First-principles data

ordered ZrS₀.₅SeTe₀.₅ [Cm] (-1.5% uniaxial strain along [010], other dimensions held) was studied in r2SCAN+D3(BJ), where its mean distance to the nearest neighbour equals 2.653 Å, its shortest distance from Zr to its first shell of neighbours equals 2.553 Å and its longest distance from Zr to its first shell of neighbours equals 2.900 Å.
Within DFT (r2SCAN), MgCu5Al2 [P4/mmm] is found to have a nearest neighbours (Cu–Al) of 2.52 Å, a nearest neighbours (Cu–Cu) of 2.52 Å and a nearest neighbours (Mg–Cu) of 2.61 Å.
Within DFT (r2SCAN), TiNb2P [Cmcm] is found to have a nearest neighbours (Nb–P) of 2.53 Å and a nearest neighbours (Ti–P) of 2.63 Å.
FeGe(BO3)2 [P-1] (at 300 K) was studied in r2SCAN+U, where its lattice thermal conductivity (a) equals 18 W/(m K), its lattice thermal conductivity (b) equals 18 W/(m K) and its lattice thermal conductivity (c) equals 12 W/(m K).
SiS₂ [Fd-3m] was studied in Boltzmann equation in r2SCAN, where its share of the lattice thermal conductivity that is tunnelling between modes at 300 K by the Boltzmann equation in r2SCAN equals 3.24 %, its ratio of the best direction's lattice thermal conductivity to the worst's at 300 K by the Boltzmann equation in r2SCAN equals 1.00, its lattice thermal conductivity in its worst direction at 300 K by the Boltzmann equation in r2SCAN equals 12.39 W/(m K), its mean width of the phonons, as a share of their frequency, at 300 K by the Boltzmann equation in r2SCAN equals 1.06 % and its mean lattice thermal conductivity in r2SCAN at 300 K equals 12.39 W/(m K).
Within DFT (r2SCAN), chalcopyrite AlCuS₂ is found to have a formation energy of -0.97 eV/atom.
Within r2SCAN+rVV10, LaBiSe3 [P21/m] (at 600 K) is found to have a cubic forces at classical thermal displacements percent of harmonic of 28, a four phonon percent of heat carrying phonons scattering of 11 and a tunnelling percent of conductivity of 30.
Within r2SCAN, with independent particles, MgPd2In [Fm-3m] is found to have a film's extinction coefficient k at 248 nm of 1.85 and a film's refractive index n at 248 nm of 1.47.
Within r2SCAN+rVV10, LaP(100) (Fm-3m)/PbTiO₃(210) (P4mm) is found to have a shortest distance across of 2.48 Å and an interface dipole of 0.10 eV.
Within r2SCAN+rVV10, In4Se3S [P63mc] (at 600 K) is found to have a lattice thermal conductivity of 3.3 W/(m K), an isotopically pure lattice thermal conductivity of 3.3 W/(m K), a lattice thermal conductivity in 100 nm grains of 2.3 W/(m K), a lattice thermal diffusivity of 2.3 mm²/s, an isochoric heat capacity of 1.42 MJ/(m³ K) and a heat capacity weighted anharmonic linewidth percent of frequency of 2.1.
AlAuNb₂ [I4/mmm] was studied in PBEsol+DMFT, where its largest lasting moment of a d shell in the paramagnet equals 0.133 μB, its largest instantaneous moment of a d shell equals 1.739 μB and its mass enhancement of the quasiparticles equals 1.106.
Pd₄Ba₂GeSb₃ [P-4m2] was studied in DFT (r2SCAN), where its interband ε2 (0.5 eV) equals 72, its interband ε2 (0.75 eV) equals 34, its interband ε2 (1 eV) equals 25, its interband ε2 (1.25 eV) equals 21, its interband ε2 (1.5 eV) equals 13 and its interband ε2 (2 eV) equals 7.9.